[optPBE-vdW] O12 Ru1 Y6 (space group No. 148): density of states within about 0.4 eV of the Fermi level = 0.265 states/eV per atom, spin polarisation near the Fermi level = 74.23 %, largest spin moment on one atom = 1.344 μB
[r²SCAN+SOC] Au1 Mg1 Y4 Zn2 (space group No. 166): density of states within about 0.4 eV of the Fermi level = 0.679 states/eV per atom
[HSEsol] Hf3Zr3GaBi2 (space group P-62m), neutral Bi vacancy, 27-atom cell: density of states within about 0.4 eV of the Fermi level = 0.469 states/eV per atom
[MS-B86bl] VAgAu (space group C2/m), 2 + 2 superlattice: density of states within about 0.4 eV of the Fermi level = 0.609 states/eV per atom